{"formula": "monoclinic Mo2O6·H2O", "sg": "P2_1", "xc": "r²SCAN+rVV10", "cell volume V [Å³]": 239.1, "number of formula units Z": 2, "volume per atom [Å³]": 10.87}
{"formula": "Ta5Mo", "sg": "P4/mmm", "xc": "HSE12+SOC", "cell volume V (6 atoms) [Å³]": 105.8}
{"formula": "orthorhombic Ba1 Br1 S1", "sg": "Immm", "xc": "PBEsol", "cell volume V [Å³]": 406.5, "number of formula units Z": 4}
{"formula": "cubic double perovskite Ba2CaOsO6", "xc": "r2SCAN", "cell volume V (Z = 4) [Å³]": 585.2}
{"formula": "rhombohedral Mn2 S1 Se1", "sg": "R-3m", "xc": "PBE", "cell volume V (hexagonal axes) [Å³]": 217.5, "number of formula units Z": 3}
{"formula": "tetragonal NiCo6Al intermetallic", "sg": "P4/mmm", "xc": "EAM (force field)", "cell volume V [Å³]": 93.60, "number of formula units Z": 1}
{"formula": "orthorhombic Sc2Pd2Ga intermetallic", "sg": "Immm", "xc": "SevenNet-0 (machine-learned potential)", "cell volume V [Å³]": 185.1, "number of atoms in the cell": 10}
{"formula": "orthorhombic BaSr2Zr3O9 (barium strontium zirconium oxide)", "sg": "Cmmm", "xc": "PBE", "cell volume V [Å³]": 443.0, "number of formula units Z": 2, "volume per atom [Å³]": 14.77}